DFT results

PET-OMat-S (machine-learned potential) run on ordered Ga0.4Al0.6As0.8Sb0.2 [R3m] finished: lowest Γ-point phonon frequency excluding acoustic modes (imaginary reported as negative) = 40.64 cm^-1, average lattice thermal conductivity at room temperature = 23.12 W/(m K), lattice thermal conductivity perpendicular to the c axis at room temperature = 26.80 W/(m K), lattice thermal conductivity in the c direction at room temperature = 15.77 W/(m K), average lattice thermal conductivity of the isotopically pure crystal at room temperature = 23.41 W/(m K)
r2SCAN+D3(BJ) run on ordered Hf0.25Zr0.75S0.25Se1.75 [P3m1] finished: lowest Γ-point phonon frequency excluding acoustic modes (imaginary reported as negative) = 15.87 cm^-1
EAM (force field) run on ZrTi2Mo [P4/mmm] (remark: doubtful: it relaxed to a cell whose proportions differ from the given one's by over 8%) finished: lowest Γ-point phonon frequency excluding acoustic modes (imaginary reported as negative) = 145.1 cm^-1
DFT-PBEsol run on ordered Zr2In0.5Al0.5 [P-6m2] finished: lowest Γ-point phonon frequency excluding acoustic modes (imaginary reported as negative) = 76.40 cm^-1, basal-plane ρe-ph at room temperature = 98.71 μΩ cm, c-axis electron-phonon resistivity at room temperature = 44.59 μΩ cm, total EPC strength λ = 0.765, 300 K electron mean free path = 1.971 nm
r2SCAN+D3(BJ)-ATM run on Sr2GeO4 [P2_1/m], pressure: 6 GPa finished: lowest Γ-point phonon frequency excluding acoustic modes (imaginary reported as negative) = 43.01 cm^-1, ε∞ (isotropic average) = 3.213, zero-frequency electronic refractive index (directional average) = 1.793
DFT-r2SCAN run on ZrCuIn2 [P4/mmm], on the lattice of ZrAgIn2 finished: lowest Γ-point phonon frequency excluding acoustic modes (imaginary reported as negative) = 47.60 cm^-1
DFT-HSE06 run on Sr2Au [Pnnm], +2.4% biaxial strain parallel to (010) finished: lowest Γ-point phonon frequency excluding acoustic modes (imaginary reported as negative) = 15.43 cm^-1
DFT-HSE06 run on LiVTe2 [P6_3/mmc], -1% biaxial strain parallel to (0001) finished: lowest Γ-point phonon frequency excluding acoustic modes (imaginary reported as negative) = 35.43 cm^-1
DFT-r2SCAN run on In2Al5P3Bi4 [R3m], in the In2Al5P3Sb4 lattice finished: lowest Γ-point phonon frequency excluding acoustic modes (imaginary reported as negative) = 12.73 cm^-1
DFT-r2SCAN run on LaRhF6 [R-3] (remark: doubtful: it relaxed to a cell whose proportions differ from the given one's by over 8%) finished: lowest Γ-point phonon frequency excluding acoustic modes (imaginary reported as negative) = 112.0 cm^-1, ε∞ (isotropic average) = 2.660, zero-frequency electronic refractive index (directional average) = 1.631
PET-OMat-S (machine-learned potential) run on FeP2 [I4/mcm] finished: lowest Γ-point phonon frequency excluding acoustic modes (imaginary reported as negative) = 169.9 cm^-1
DFT-PBEsol run on La2PtCuC [P4/mmm] finished: lowest Γ-point phonon frequency excluding acoustic modes (imaginary reported as negative) = 24.02 cm^-1